DFT results

monoclinic Cu₂Cr₂O₇ (C2/c) was studied in r2SCAN+U, where its quadrupole coupling size (Cr) equals 20.3 MHz and its highest NQR line (Cr) equals 10.3 MHz.

Within r2SCAN, tetragonal MgMoPd₆ (P4/mmm) is found to have a quadrupole coupling size (Mo) of 0.761 MHz and a highest NQR line (Mo) of 0.228 MHz.

Within r2SCAN, monoclinic CrNiPd₃ (C2/c) is found to have a quadrupole coupling size (Ni) of 4.43 MHz and a highest NQR line (Ni) of 2.29 MHz.

SrIr2Ga2 (Fddd) was studied in r2SCAN, where its quadrupole coupling size (Ga) equals 59.6 MHz and its highest NQR line (Ga) equals 32.4 MHz.

Within r2SCAN+rVV10, monoclinic C₁₂H₁₆Br₂CuN₈ (C2/c) is found to have a quadrupole coupling size (Br) of 33.4 MHz and a highest NQR line (Br) of 18.3 MHz.

Within r2SCAN, tetragonal Be₂Cm₂GeO₇ (P4̄2₁m) is found to have a quadrupole coupling size (Ge) of 6.87 MHz and a highest NQR line (Ge) of 1.15 MHz.

Within r2SCAN, Nb2Ni3Al (P63/mmc) is found to have a quadrupole coupling size (Ni) of 4.84 MHz, a highest NQR line (Ni) of 2.72 MHz, a field gradient Vzz (Al) of -0.62 ×10²¹ V/m², a field gradient's asymmetry (Al) of 0.00, a quadrupole coupling size (Al) of 2.20 MHz and a highest NQR line (Al) of 0.661 MHz.

Within r2SCAN, tetragonal MgPd₂In (P4/mmm) is found to have a quadrupole coupling size (Pd) of 18.2 MHz, a highest NQR line (Pd) of 5.46 MHz, a field gradient Vzz (In) of -2.69 ×10²¹ V/m², a field gradient's asymmetry (In) of 0.00, a quadrupole coupling size (In) of 50.2 MHz and a highest NQR line (In) of 8.37 MHz.

Within r2SCAN, LaSc2MgAu4 (R-3m) is found to have a quadrupole coupling size (Sc) of 22.9 MHz, a highest NQR line (Sc) of 4.92 MHz, a field gradient Vzz (Mg) of -0.28 ×10²¹ V/m², a field gradient's asymmetry (Mg) of 0.00, a quadrupole coupling size (Mg) of 1.34 MHz and a highest NQR line (Mg) of 0.403 MHz.

Within r2SCAN, orthorhombic BaLaCuS₃ (Pnma) is found to have a quadrupole coupling size (La) of 33.2 MHz, a highest NQR line (La) of 6.82 MHz, a field gradient Vzz (Cu) of -3.79 ×10²¹ V/m², a field gradient's asymmetry (Cu) of 0.15, a quadrupole coupling size (Cu) of 20.2 MHz and a highest NQR line (Cu) of 10.1 MHz.

rhombohedral RbNaTlSb (R3m) was studied in r2SCAN+rVV10, where its quadrupole coupling size (Na) equals 4.49 MHz, its highest NQR line (Na) equals 2.24 MHz, its field gradient Vzz (Tl) equals -0.29 ×10²¹ V/m², its field gradient's asymmetry (Tl) equals 0.00, its field gradient Vzz (Sb) equals -5.04 ×10²¹ V/m² and its field gradient's asymmetry (Sb) equals 0.00.

Sr2Pt4Sb3As (P-4m2) was studied in r2SCAN, where its quadrupole coupling size (As) equals 68.6 MHz and its highest NQR line (As) equals 34.3 MHz.

Within r2SCAN, monoclinic Co₂GeAs (P2₁/c) is found to have a quadrupole coupling size (As) of 68.9 MHz and a highest NQR line (As) of 36.8 MHz.

Ca6MgIn (I4/mmm) was studied in r2SCAN, where its quadrupole coupling size (In) equals 48.9 MHz and its highest NQR line (In) equals 8.16 MHz.

BaVWO6 (C2) was studied in r2SCAN+U, where its quadrupole coupling size (V) equals 7.98 MHz, its highest NQR line (V) equals 1.71 MHz, its field gradient Vzz (W) equals -21.5 ×10²¹ V/m² and its field gradient's asymmetry (W) equals 0.18.

Within r2SCAN+U+rVV10, orthorhombic Cs₂CuBr₂Cl₂ (Cmce) is found to have a quadrupole coupling size (Cu) of 55.1 MHz, a highest NQR line (Cu) of 27.6 MHz, a field gradient Vzz (Br) of 26.1 ×10²¹ V/m², a field gradient's asymmetry (Br) of 0.19, a quadrupole coupling size (Br) of 195 MHz and a highest NQR line (Br) of 98.0 MHz.

orthorhombic CaTi₂O₅ (Cmcm) was studied in r2SCAN, where its quadrupole coupling size (Ti) equals 13.1 MHz and its highest NQR line (Ti) equals 2.62 MHz.

Within r2SCAN, tetragonal ZrO₂ is found to have a quadrupole coupling size (O) of 0.533 MHz and a highest NQR line (O) of 0.160 MHz.

orthorhombic BaCuAlP₂ (Cmme) was studied in r2SCAN, where its quadrupole coupling size (Cu) equals 59.6 MHz, its highest NQR line (Cu) equals 31.0 MHz, its field gradient Vzz (Al) equals 0.99 ×10²¹ V/m², its field gradient's asymmetry (Al) equals 0.32, its quadrupole coupling size (Al) equals 3.51 MHz and its highest NQR line (Al) equals 1.03 MHz.

Within r2SCAN, tetragonal Zr₂Rh₄Pd₂B (I4/mmm) is found to have a quadrupole coupling size (B) of 0.547 MHz and a highest NQR line (B) of 0.274 MHz.

Within r2SCAN+rVV10, orthorhombic Rb₂LiCaCl₅ (Cmc2₁) is found to have a quadrupole coupling size (Ca) of 1.75 MHz and a highest NQR line (Ca) of 0.344 MHz.

Within r2SCAN+rVV10, triclinic C₂₀H₁₆Cl₂N₂O₄Zn₂ (P1̄) is found to have a quadrupole coupling size (Zn) of 11.8 MHz, a highest NQR line (Zn) of 3.50 MHz, a field gradient Vzz (Cl) of 11.5 ×10²¹ V/m², a field gradient's asymmetry (Cl) of 0.07, a quadrupole coupling size (Cl) of 22.7 MHz and a highest NQR line (Cl) of 11.3 MHz.

Within r2SCAN+rVV10, orthorhombic MgCl₂·H₂O (Pnma) is found to have a quadrupole coupling size (O) of 9.74 MHz and a highest NQR line (O) of 2.73 MHz.

tetragonal Mn₃Co₄Ge (I4/mmm) was studied in r2SCAN, where its quadrupole coupling size (Ge) equals 2.48 MHz and its highest NQR line (Ge) equals 0.413 MHz.

Within r2SCAN, monoclinic LiGd(CO₃)₂ (C2/c) is found to have a quadrupole coupling size (Gd) of 235 MHz, a highest NQR line (Gd) of 133 MHz, a field gradient Vzz (C) of 3.07 ×10²¹ V/m² and a field gradient's asymmetry (C) of 0.04.

monoclinic LiIO₄ (P2₁/c) was studied in r2SCAN, where its quadrupole coupling size (I) equals 54.6 MHz and its highest NQR line (I) equals 15.2 MHz.

Within r2SCAN, rhombohedral Mo₃Cr₃Si₂ (R32) is found to have a quadrupole coupling size (Cr) of 1.19 MHz, a highest NQR line (Cr) of 0.598 MHz, a field gradient Vzz (Si) of 0.07 ×10²¹ V/m² and a field gradient's asymmetry (Si) of 0.40.

hexagonal YAgZn (P6₃/mmc) was studied in r2SCAN, where its quadrupole coupling size (Zn) equals 27.4 MHz and its highest NQR line (Zn) equals 8.22 MHz.

Ba2Ir4GaGe4 (Cmcm) was studied in r2SCAN, where its quadrupole coupling size (Ga) equals 45.5 MHz and its highest NQR line (Ga) equals 23.8 MHz.

Mg2NiGa (P63/mmc) was studied in r2SCAN, where its quadrupole coupling size (Ni) equals 2.87 MHz, its highest NQR line (Ni) equals 1.44 MHz, its field gradient Vzz (Ga) equals 12.7 ×10²¹ V/m², its field gradient's asymmetry (Ga) equals 0.00, its quadrupole coupling size (Ga) equals 52.7 MHz and its highest NQR line (Ga) equals 26.3 MHz.

Within r2SCAN+rVV10, orthorhombic Sr₂GaAsSe₅ (Cmc2₁) is found to have a quadrupole coupling size (As) of 66.9 MHz and a highest NQR line (As) of 33.6 MHz.

Within r2SCAN+U, monoclinic Rb₂NaUCl₆ (P2₁/c) is found to have a quadrupole coupling size (Na) of 0.325 MHz and a highest NQR line (Na) of 0.175 MHz.